Simulation summary

At the r2SCAN level, ε-bismuth(III) oxide [Pccn] shows a conventional cell volume of 358.2 Å³, a number of atoms in the cell of 20 and a volume per atom of 17.91 Å³.

At the r2SCAN+rVV10 level, Ag2CdSiTe4 [I-42m] shows a conventional cell volume (Z = 2) of 495.7 Å³.

According to PBE, Nb [Fm-3m] has a conventional cell volume (4 atoms) of 74.67 Å³ and a volume per atom of 18.67 Å³.

According to rVV10, ordered InSe<sub>2.5</sub>S<sub>0.5</sub> [P1] has a conventional cell volume (8 atoms) of 230.4 Å³.

According to r2SCAN, O<sub>6</sub>Pb<sub>2</sub>RuTa [R-3] has a conventional cell volume (hexagonal axes) of 384.1 Å³ and a number of formula units Z of 3.

At the r2SCAN level, BiSbSm<sub>2</sub>Y<sub>2</sub> [I4mm] shows a conventional cell volume of 360.1 Å³, a number of formula units Z of 2 and a volume per atom of 30.01 Å³.

According to r2SCAN, AgS<sub>2</sub>Zr [R-3m] has a conventional cell volume (hexagonal axes) of 234.5 Å³, a number of formula units Z of 3 and a volume per atom of 19.54 Å³.

At the PET-OMAD-S+D3(BJ) (machine-learned potential) level, wurtzite GaP [P63mc] shows a conventional cell volume of 78.17 Å³, a number of formula units Z of 2 and a volume per atom of 19.54 Å³.

According to r2SCAN+rVV10, GeLiSbTe<sub>3</sub> [Cm] has a conventional cell volume of 333.8 Å³, a number of atoms in the cell of 12 and a volume per atom of 27.82 Å³.

According to PBEsol, Ag<sub>2</sub>CdS<sub>3</sub>SeSi [Cm] has a conventional cell volume (Z = 2) of 356.8 Å³.

According to LDA, Bi<sub>2</sub>FeO<sub>6</sub>Sc [R3] has a conventional cell volume (hexagonal axes) of 379.5 Å³, a number of formula units Z of 3 and a volume per atom of 12.65 Å³.

At the revPBE level, gamma titanium aluminide shows a conventional cell volume (2 atoms) of 33.05 Å³.